DFT results

At the r2SCAN+rVV10 level, In₂HfS₅ (#164) shows a ρ of 5.01 g cm⁻³, an energy relative to competing phases of 46 meV/atom and an E_coh per atom of 4.53 eV per atom.
At the DFT (PBE) level, TiSiC₂ (#156) (uniaxial [11̄00] strain of +1%) shows a strain energy E_s of 0.908 meV/atom and a uniaxial stress (tension positive) of 2.433 GPa.